First-principles data

Within r2SCAN+rVV10, Pb₂SiSe₄ [P2₁/c] is found to have an elastic tensor component C46 of 1.4 GPa.

Within r2SCAN+rVV10, C₁₃H₁₂ClCuN₉S [Cmc2₁] is found to have a formation energy relative to the convex hull of 192 meV per atom, a cohesive energy of the solid of 4.93 eV atom⁻¹ and a mass density of 1.89 g/cc.